Computed values

Q: What does r²SCAN give for Ga<sub>9</sub>Pd<sub>4</sub>Sc<sub>11</sub> [Cmmm, no. 65]?
A: The computed band gap is 0.00 eV.

Task: estimate the HSE06 result for LiNiO<sub>4</sub>Pd [Imma, no. 74].
Answer: max. abs. magnetic moment per Ni atom (within atomic spheres) 0.90 μ_B

Q: What does r²SCAN give for the (0001) surface plane of Fe<sub>5</sub>NiO<sub>8</sub> [R-3m, no. 166] (Ni termination above Fe)?
A: The E<sub>vac</sub> − E<sub>F</sub> is 3.00 eV.

Task: estimate the r²SCAN+U result for Ti5Nb2O14 [Cmm2].
Answer: heat of formation -3.19 eV/atom

Task: estimate the r²SCAN result for orthorhombic AlO<sub>3</sub>Sm.
Answer: upper limit of the phonon spectrum 761 1/cm, arithmetic mean of the phonon frequencies 392 1/cm, Debye temperature θ<sub>D</sub> from the average phonon frequency 753 K, maximum phonon gap 18 1/cm, zero-point vibrational energy 73.0 meV per atom and specific heat at constant volume at 298 K 0.404 J g⁻¹ K⁻¹

Task: estimate the r²SCAN+rVV10 result for monolayer MoSSe (S side down) on Tl(10-10).
Answer: W<sub>ad</sub> (unrelaxed) 0.468 J/m², vertical distance between the monolayer and the surface 2.90 Å, work function Φ of the contact 3.65 eV and shift of the vacuum level caused by the 2D overlayer 0.252 eV

Task: estimate the r²SCAN+rVV10 result for Ba3V2Se8 [R-3m] (remark: has imaginary modes; without LO-TO splitting).
Answer: top zone-centre optical mode 416 1/cm

Task: estimate the r²SCAN+rVV10 shifted to the HSE06 gap result for Br<sub>8</sub>CdTl<sub>2</sub> [C2/m, no. 12].
Answer: long-wavelength refractive index 2.08, high-frequency dielectric constant 4.34, refractive index at 589 nm 2.25, optical anisotropy Δn in the long-wavelength limit 0.151, birefringence value (Δn) at λ = 589 nm 0.157 and E<sub>onset</sub> (direct absorption, α = 1/μm) 2.36 eV

Q: What does LDA give for CoFe<sub>6</sub>Ni<sub>5</sub> [P2/m, no. 10] (under 9 GPa)?
A: The electronic DOS in a window of about ±0.4 eV centered on the Fermi energy is 1.097 states/eV per atom, the spin polarization P close to the Fermi level is 0.96 % and the max. atomic spin moment m<sub>s</sub> is 2.365 μ_B.

Task: estimate the r²SCAN+rVV10 result for C<sub>10</sub>H<sub>10</sub>Br<sub>2</sub>Cl<sub>4</sub>CuN<sub>2</sub> [P-1, no. 2].
Answer: copper site moment 0.57 μ_B

Task: estimate the r²SCAN+rVV10 result for SrSnTe2 [R-3m].
Answer: volume 34.9 Å^3/atom

Task: estimate the PBEsol result for a K atom occupying a Rb lattice site in Br<sub>6</sub>Rb<sub>2</sub>Zr [I4/m, no. 87] (on 1 of 8 sublattice sites).
Answer: substitutional energy 0.16 eV

Q: What does PBEsol give for AsB<sub>4</sub>N<sub>2</sub>P [P3m1, no. 156] ([11-20]–[0001] shear strain: +0.75%)?
A: The frequency of the lowest Γ-point optical mode (negative values denote imaginary frequencies) is 127.0 1/cm.

Task: estimate the r²SCAN result for Ba<sub>3</sub>ClO<sub>10</sub>P<sub>3</sub> [Pca2<sub>1</sub>, no. 29].
Answer: VB1–VB2 splitting 0.00 eV

Q: What does HSE06 give for Han blue (BaCuO<sub>10</sub>Si<sub>4</sub>)?
A: The max. abs. magnetic moment per Cu atom (within atomic spheres) is 0.77 μ_B.

Task: estimate the r²SCAN result for Y₂BeAlBO₇ [No. 4].
Answer: phonon thermal conductivity κ<sub>ph</sub> in the direction where it is highest, from the Boltzmann equation with r2SCAN at 300 K 6.12 W/mK

Q: What does r²SCAN give for Au<sub>2</sub>Zn<sub>3</sub>Zr [P6/mmm, no. 191]?
A: The magnitude of e²qQ/h at the Zn site is 8.74 MHz and the highest nuclear quadrupole resonance frequency of zinc is 2.42 MHz.

Task: estimate the SevenNet-l3i5 (machine-learned potential) result for HfIr [P4/mmm, no. 123] (using the NbIr cell parameters).
Answer: frequency of the lowest Γ-point optical mode (negative values denote imaginary frequencies) 83.90 1/cm

Q: What does r²SCAN + spin-orbit coupling give for Ni2Pt2Cu [Immm]?
A: The spin part of the magnetisation is 0.40 T.

Task: estimate the r²SCAN result for Mg6RhSb2 [P-62m].
Answer: real dielectric function ε<sub>1</sub>(633 nm) -0.40 and absorptive part ε<sub>2</sub> of the complex permittivity for 633 nm light 15

Task: estimate the r²SCAN result for Gd<sub>3</sub>NbO<sub>7</sub> [C222<sub>1</sub>, no. 20].
Answer: conduction-band effective mass along c 0.79 m_0, m<sub>e</sub>* along b 2.3 m_0 and conduction-band effective mass along a 4.0 m_0

Q: What does r²SCAN+rVV10 give for AgGa2Te3I [Cm]?
A: The VB1–VB2 splitting is 0.44 eV.

Task: estimate the r²SCAN+rVV10 result for Er<sub>2</sub>FeGe<sub>4</sub> [Amm2, no. 38].
Answer: volume 18.9 Å^3/atom

Task: estimate the r²SCAN result for CuZnTi(PO4)3 [R3c].
Answer: magnitude of e²qQ/h at the Zn site 7.49 MHz, highest nuclear quadrupole resonance frequency of zinc 2.25 MHz, electric field gradient V<sub>zz</sub> at Ti 0.24 ×10²¹ V/m², quadrupole asymmetry parameter for titanium 0.00, magnitude of e²qQ/h at the Ti site 1.42 MHz and highest nuclear quadrupole resonance frequency of titanium 0.305 MHz